MgNiFeRuO6 (space group R3) by r2SCAN → lead of parallel spins over the best other order -171 meV per magnetic atom